crystal & symmetry & case & theory & remark & midgap formation energy [eV] \\
\hline
RhSb$_2$ & P2$_1$/c, #14 & rhodium-site vacancy, in the growth that favours it most & r2SCAN with HSE06 band edges & further charges may be stable & 2.47 \\
Ba$_4$Ti$_3$O$_{10}$ & Fmm2, #42 & oxygen self-interstitial, in the growth that favours it most & r2SCAN with HSE06 band edges & - & 2.01 \\
ZnIn$_2$Te$_3$Se & P1, #1 & aluminum-on-zinc substitution, in the growth that favours it most & r2SCAN+rVV10 with HSE06 band edges & further charges may be stable & 0.46 \\
ordered SrZr$_{0.75}$Ti$_{0.25}$O$_3$ & P$\bar{1}$, #2 & terbium-on-strontium substitution, site 2i at 0.5 0.98 0.74, in the growth that favours it most & r2SCAN with HSE06 band edges & further charges may be stable & -1.55 \\